First-principles data

compound & symmetry & system & functional & remark & result \\
\hline
O12 P3 Rb1 Sn2 & R-3 & substitutional C impurity at the O site (C_O), 18f site, fractional coordinates 0.04, 0.22, 0.2 & r2SCAN with HSE06 band edges & - & (−/2−) level relative to the valence band maximum 4.83 eV; (−/2−) level's depth below the conduction band minimum 0.87 eV \\
ordered Hg0.25Cd0.75Se & P-43m & native Cd interstitial (Cd_i) & r2SCAN+rVV10 with HSE06 band edges & further charges may be stable & (2+/+) level relative to the valence band maximum 1.04 eV; (2+/+) level's depth below the conduction band minimum 0.03 eV; (+/0) level relative to the valence band maximum 1.06 eV; (+/0) level's depth below the conduction band minimum 0.01 eV \\
Zn2GaO2N & Cmc21 & O vacancy & HSE06 & further charges may be stable & (2+/0) level relative to the valence band maximum 1.44 eV; (2+/0) level's depth below the conduction band minimum 1.20 eV \\
rutile SnO2 & P42/mnm & N on O's site next to a vacancy of O & PBE0 & N_O–v_O(+6) may not be converged; the host may rearrange around N_O–v_O(+6) & (6+/2+) level relative to the valence band maximum 0.58 eV \\
spinel tin nitride & Fd-3m & native N interstitial (N_i) & HSE06 & further charges may be stable & (3+/2+) level relative to the valence band maximum 0.92 eV; (3+/2+) level's depth below the conduction band minimum 0.72 eV; (2+/+) level relative to the valence band maximum 0.95 eV; (2+/+) level's depth below the conduction band minimum 0.69 eV \\
lanthanum aluminate & Cmcm & vacancy on the Al sublattice (V_Al), 4c (0, 0.41, 0.25) & r2SCAN with HSE06 band edges & - & (3+/2+) level relative to the valence band maximum 0.89 eV; (3+/2+) level's depth below the conduction band minimum 5.19 eV; (2+/+) level relative to the valence band maximum 1.36 eV; (2+/+) level's depth below the conduction band minimum 4.72 eV; (2−/3−) level relative to the valence band maximum 2.38 eV; (2−/3−) level's depth below the conduction band minimum 3.70 eV \\
tritin tetroxide & P21/c & substitutional Cl impurity at the O site (Cl_O), atomic position 4e: 0.23, 0.68, 0.5 & HSE06 & - & (+/0) level relative to the valence band maximum 2.19 eV; (+/0) level's depth below the conduction band minimum 0.32 eV; (0/−) level relative to the valence band maximum 2.43 eV; (0/−) level's depth below the conduction band minimum 0.07 eV \\
Rb2PdF6 & Fm-3m & F vacancy & r2SCAN with HSE06 band edges & - & (0/−) level relative to the valence band maximum 4.33 eV; (0/−) level's depth below the conduction band minimum 0.28 eV \\